According to r2SCAN meta-GGA, CuPt on amorphous ZrO2 (remark: a learned potential made the glass) has a vacuum WF of the gate electrode with the dielectric removed of 4.841 eV and an unrelaxed work of separation of 1.550 J/m2.
At the r2SCAN meta-GGA level, amorphous HfO2 covered by Co3Rh (remark: a learned potential made the glass) shows a vacuum WF of the gate electrode with the dielectric removed of 4.410 eV and an unrelaxed work of separation of 1.920 J/m2.
According to r2SCAN meta-GGA, amorphous HfO2 covered by largely disordered CdHf, with 2 O/nm² at the interface (remark: a learned potential made the glass) has a vacuum WF of the gate electrode with the dielectric removed of 4.083 eV and an unrelaxed work of separation of 3.464 J/m2.
At the r2SCAN meta-GGA level, amorphous HfO2 covered by IrLu (remark: a learned potential made the glass) shows a vacuum WF of the gate electrode with the dielectric removed of 3.08 eV and an unrelaxed work of separation of 3.49 J/m2.